Task: estimate the r2SCAN meta-GGA result for CuMnAsS<sub>4</sub> [Imma].
Answer: volume of the conventional unit cell (Z = 4) 506.8 Å³